We ran DFT-r2SCAN on lanthanum dititanate (Cmc21) and found that its static dielectric constant is 58. When La2Ti2O7 (perovskite layer, P21) is measured, the static permittivity is 60 (ceramic).
We ran DFT-r2SCAN on Ti5S4 (I4/m) and found that its highest phonon energy is 48 meV.
We ran DFT-r2SCAN on potassium tetracyanothallate(III) (I41/a) and found that its mean Bader basin volume (K) is 22.4 Å³, its mean Bader basin volume (Tl) is 20.3 Å³, its mean Bader basin volume (C) is 13.3 Å³ and its mean Bader basin volume (N) is 22.7 Å³.
When 39.4Ga2O3-42.5ZnO-18.1In2O3 glass (mol%) is calculated with r2SCAN+rVV10 (remark: a learned potential made the glass), the Cahill-Pohl minimum thermal conductivity at 300 K is 0.96 W/(m K), the Cahill-Pohl minimum thermal conductivity at high temperature is 1.1 W/(m K), the longitudinal speed of sound is 5.07 km/s and the transverse speed of sound is 2.63 km/s.